B1WC gives triclinic SiGe3N4O2 (P1) (+4.5% (001) biaxial strain, out-of-plane dimension fixed) a theoretical bandgap energy of 3.9 eV.
r²SCAN predicts that Ba2Mg3Ag2 (C2/m) has a barium site moment of 0.03 Bohr magnetons.
r²SCAN+rVV10 predicts that orthorhombic copper antimony disulfide (001) covered by orthorhombic YCuS2(100) has an interfacial work of separation of 0.83 J m-2, a minimum atom–atom distance between film and substrate of 2.29 Å and an interface dipole barrier of 0.02 eV.
r²SCAN+rVV10 predicts that trigonal La2TeS2 (P-3m1) (T = 600 K) has a size of cubic forces relative to harmonic forces in per cent for classical thermal motion of 26, a four-phonon share of heat-carrying phonon scattering in per cent of 15 and a coherence contribution to lattice thermal conductivity in percent of 4.
r²SCAN+U predicts that mottramite (PbCuVO5H) has an AFM–PM transition temperature T_N of 9.2 K, a mean-field estimate of the ordering temperature of 15 K, a paramagnetic Curie temperature θ_p of -14 K, a spin-wave bandwidth of 8.4 meV, a max. magnon speed of 3.3 km s⁻¹ and a spin-wave velocity along the slowest direction of 2.4 km s⁻¹.
HSE06 predicts that a random solid solution of Ca4Ir0.5Pt0.5O6 (R-3c) has a theoretical bandgap energy of 1.5 eV.
r²SCAN gives the (0001) facet of hexagonal WSi2 (P6222) (outermost layer WSi2, subsurface WSi2, from the bulk band edges) a VBM depth below vacuum of 3.9 eV.
HSE06 predicts that Li2Mg2AlGaO6 (C2) has a softest optical mode frequency at q = 0 (negative if unstable) of 192.2 1/cm.
r²SCAN predicts that a small hole polaron in orthorhombic WO3 (Pbcn) has a trapping energy E_trap of 0.33 eV, a level energy relative to the VBM (E − E_VBM) of 0.91 eV and a lattice distortion energy of 0.58 eV.
r²SCAN+rVV10 predicts that La4Sb3 (I-43d) has an EFG tensor eigenvalue V_zz for La of -5.43 ×10²¹ V/m², a (V_xx − V_yy)/V_zz at the La site of 0.00, a La quadrupolar coupling magnitude of 27.1 MHz, a frequency of the uppermost La NQR line of 5.80 MHz, an EFG tensor eigenvalue V_zz for Sb of 6.67 ×10²¹ V/m² and a (V_xx − V_yy)/V_zz at the Sb site of 0.00.
HSE06+SOC gives hole transport in monoclinic V2CaO6 (C2/m) (remark: The holes are so heavy that they may hop rather than move in bands, which the calculation assumes) a thermoelectric power at 600 K and a carrier density of 1e+18 cm⁻³ of 861 uV/K, a thermoelectric power at 600 K and a carrier density of 1e+19 cm⁻³ of 662 uV/K, a thermoelectric power at 600 K and a carrier density of 1e+20 cm⁻³ of 464 uV/K and a thermoelectric power at 600 K and a carrier density of 1e+21 cm⁻³ of 266 uV/K.
GGA-PBEsol gives Mg2GaPN4 (Pmn21) (+1.6% biaxial strain in the (001) plane, other dimensions held) a softest optical mode frequency at q = 0 (negative if unstable) of 148.6 1/cm, an average electronic part of the relative permittivity of 4.811 and a mean long-wavelength refractive index of 2.193.